crystal, space group, case, method, remark, result
ScPSe2S2, P-1, -, r²SCAN+rVV10, -, hole mass (at 5° from b) 1.2 m_e; hole mass (at 9° from a) 1.8 m_e; hole mass (at 9° from the normal to the ab plane) 1.9 m_e
Sc4HfPd5, P4/mmm, -, r²SCAN, -, reflectance (450 nm) 20 %; reflectance (550 nm) 41 %; reflectance (633 nm) 59 %; reflectance (650 nm) 62 %
Pd2Ge–N-terminated diamond(001) interface, -, -, r²SCAN, -, interface energy 4.29 J/m²
GeSi5C6, C222, -, RS-DDH, -, calculated smallest direct gap 2.358 eV
tetragonal YC2, I4/mmm, +1% biaxial strain in the (001) plane, HSE06, -, lowest optical phonon at the zone centre (negative if imaginary) 314.6 cm⁻¹
amorphous Hf0.6Sn0.4O2 on GaN, -, -, dielectric-dependent PBE0, a learned potential made the glass, calculated insulator gap 4.602 eV
stannic selenide (SnSe2), Fd-3m, -, r²SCAN+rVV10, -, distance to the next valence band 0.11 eV
K2Sn(AsO4)2, P-3, -, r²SCAN, -, energy above hull 0.0 meV/atom; cohesive energy 4.31 eV/atom; density 3.69 g/cm³; formation energy with spin-orbit coupling -1.739 eV/atom
Cu2CdSnSe2S2, C2, 300 K, r²SCAN, -, lattice thermal conductivity (a) 4.2 W/(m K); lattice thermal conductivity (b) 4.3 W/(m K); lattice thermal conductivity (c) 4.6 W/(m K)
Cs3Nd2ErSe6, C2/m, -, r²SCAN+rVV10, -, volume 33.2 Å³/atom
Tl3Sr2NpSe6, C2/m, -, r²SCAN+rVV10, -, energy above hull 48 meV/atom; cohesive energy 4.02 eV/atom; density 6.78 g/cm³
CrV2Te3Se, Cm, -, r²SCAN, -, magnetisation 0.57 T; spin polarisation at Fermi level 95 %
"P6/mmm TiB2(0001) on I4/mmm Ba4As2O(001), fit 3", -, -, r²SCAN+rVV10, -, shortest distance across 2.19 Å; interface dipole 3.16 eV
Tb5O4(SeO3)2Cl3, C2/m, -, r²SCAN, without LO-TO splitting, highest zone-center phonon 908 cm-1
YZrCo2, P4/mmm, -, r²SCAN, -, formation energy -0.23 eV/atom
NbIBrCl2, Immm, -, r²SCAN+rVV10, -, electron effective mass 2.90 m_e
"P4/nmm TaMoN(001) on P42/nmc ZrO2(100), fit 2", -, -, r²SCAN+rVV10, this method failed a lab check: work of separation, work of separation 1.52 J/m²
La5Zn4Ga, P4/mmm, -, r²SCAN, -, volume 26.6 Å³/atom
a-MgTaNi (atomic ratio Mg:Ta:Ni = 61:32:7), -, -, r²SCAN, a learned potential made the glass; the alloy has partly unmixed; some cells are partly ordered; this method failed its lab check, total thermal conductivity at 300 K 5.71 W/(m K); electronic thermal conductivity at 300 K 5.24 W/(m K); vibrational thermal conductivity at 300 K 0.48 W/(m K)
Sr3Pt2Ga4, C2/m, -, r²SCAN, -, colour CIELAB (L*) 78; colour CIELAB (a*) -3; colour CIELAB (b*) 5; colour CIELAB (C*) 6
CuPdSbS3, P2_12_12_1, Te-for-Sb substitution, r²SCAN with HSE06 band edges, -, transition level above valence band (+1/0) 0.89 eV; transition level below conduction band (+1/0) 0.45 eV; transition level above valence band (0/-1) 0.98 eV; transition level below conduction band (0/-1) 0.37 eV
Ti5Si2.25Ga0.75, P6_3/mcm, random solid solution, r²SCAN, -, mean nearest neighbour distances (Ti–Si) 2.65 Å; mean nearest neighbour distances (Ti–Ga) 2.69 Å; mean nearest neighbour distances (Si–Si) 3.06 Å; mean nearest neighbour distances (Si–Ga) 3.03 Å; mean nearest neighbour distances (Ga–Ga) 3.05 Å
Eu2PuMoO6, C2/m, -, r²SCAN+U, -, nearest neighbours (Mo–O) 2.10 Å; nearest neighbours (Pu–O) 2.21 Å; nearest neighbours (Eu–O) 2.41 Å
Fm-3m Rb2S(110) on I-42d CuInS2(110), -, -, r²SCAN+rVV10 with HSE06 band edges, -, valence offset (film less substrate) -0.870 eV; conduction offset (film less substrate) 0.902 eV
ScAgPo2, P-3m1, at 300 K, r²SCAN+rVV10, -, lattice thermal conductivity within one 100 nm grain (a) 0.83 W/(m K); lattice thermal conductivity within one 100 nm grain (b) 0.83 W/(m K); lattice thermal conductivity within one 100 nm grain (c) 0.87 W/(m K)
TaAu, P4/nmm, -, HSE06, -, density of states within about 0.2 eV of the Fermi level 0.582 states/eV per atom; mean Fermi velocity 5.537 10⁵ m/s
C12H11CuIN3S2, P-1, -, r²SCAN+rVV10, -, volume 12.5 Å³/atom
Ca4TeSe3, P2/c, -, r²SCAN+rVV10 shifted to the HSE06 gap, -, calculated onset above band gap 0.85 eV; onset of direct absorption at 10 per μm 3.77 eV; direct absorption at 589 nm 0.00 per μm; efficiency of an ideal solar cell 0.5 μm thick by direct absorption 1.4 %
BaIn2As2(001) surface, P2/m, "terminated by Ba over In, from the bulk band edges", HSE06, -, surface electron affinity 2.78 eV
Cr2GaN MAX phase(0001) surface, -, terminated by a half layer of Ga over Cr, r²SCAN, -, tensile surface stress averaged over directions 2.2 N/m
PrNiRhAs2(112) surface, P4/nmm, -, RPBE, "on (112), nearest to Ni and Rh", barrier to splitting gaseous CO2 in RPBE 0.63 eV; barrier to splitting adsorbed CO2 in RPBE 1.19 eV; transition-state energy for splitting CO2 in RPBE 0.63 eV; energy of CO2's fragments side by side in RPBE 0.05 eV
LaZnAs, Cmcm, -, vdW-DF3-opt2, -, calculated band gap 0.00 eV